Computed values

crystal	symmetry	case	functional	result
Se3Te2	Cc	-	vdW-DF-cx	average electron effective mass 0.37 m0
Ba2Au4Zn3Ga	P-4m2	-	r²SCAN	bulk modulus B0 66 GPa
La2ZrS5	Pnma	on the r2SCAN structure	G0W0@r2SCAN, plus r2SCAN's shift by spin-orbit coupling	calculated band gap 2.25 eV
Ni6BP2	P-62m	-	r²SCAN	ρλ figure of merit along the worst transport axis 26.4 ×10⁻¹⁶ Ω m²